Calculated properties

* tetragonal In3CrF6 (P4/mnc): r²SCAN+U electron mass (in the ab plane) 0.53 m_e, electron mass (along c) 0.40 m_e
* monoclinic KCaSiO3(OH) (P21): DFT (r2SCAN) electron mass (along b) 0.50 m_e, electron mass (at 11° from the normal to the bc plane) 0.51 m_e, electron mass (at 11° from c) 0.57 m_e
* rhombohedral CsTl2YF6 (R-3): DFT (r2SCAN) electron mass (in the ab plane) 0.71 m_e, electron mass (along c) 0.52 m_e
* KHgAlF6 (P-31c): DFT (r2SCAN) electron mass (in the ab plane) 0.76 m_e, electron mass (along c) 1.2 m_e
* monoclinic Cs2LiNp2S6 (C2/m): r²SCAN+rVV10 electron mass (at 4° from a) 2.2 m_e, electron mass (along b) 2.3 m_e, electron mass (at 4° from the normal to the ab plane) 11 m_e
* tetragonal Ba2Cu2TeSF2 (P4mm): DFT (r2SCAN) electron mass (in the ab plane) 0.32 m_e, electron mass (along c) 1.5 m_e
* BiFeO4 (I41md): r²SCAN+U electron mass (in the ab plane) 0.26 m_e, electron mass (along c) 0.21 m_e
* triclinic Ba(OH)I·4H2O (P-1): r²SCAN+rVV10 electron mass (at 18° from a) 0.38 m_e, electron mass (at 17° from the normal to the ab plane) 0.41 m_e, electron mass (at 3° from the normal to the ac plane) 0.59 m_e